We ran HSEsol on MoIr<sub>2</sub>Cu [P4/mmm, no. 123] and found that its min. optical phonon freq. at Γ (imag. as negative) is 109.0 cm-1. We ran r2SCAN+U on PmPuO<sub>4</sub> [R-3m, no. 166] and found that its minimum plutonium–oxygen bond distance d<sub>min</sub> is 2.12 angstrom and its minimum promethium–oxygen bond distance d<sub>min</sub> is 2.42 angstrom.